At the DFT (r2SCAN) level, Co₂Ga₂Sr (space group No. 139) shows an elastic tensor component C11 of 146 GPa, an elastic tensor component C12 of 4.2 GPa, an elastic tensor component C13 of 35.8 GPa, an elastic tensor component C33 of 70.1 GPa, an elastic tensor component C44 of 37.2 GPa and an elastic tensor component C66 of 28.6 GPa.
According to DFT (r2SCAN), GeInPd (space group No. 216) has a G of 21.8 GPa, a Young's modulus of elasticity of 61.0 GPa, a Poisson's ratio of 0.40, a ρ of 8.16 g/cm3, a B of 99.4 GPa and a universal anisotropic index of 0.04.